First-principles data

crystal	space group	theory	calculated band gap [eV]
tetragonal Cu4AgAl5	P4/mmm, #123	DFT-PBEsol	0.00
orthorhombic Ta3Nb4Au	Pmmm, #47	DFT (r2SCAN)	0.00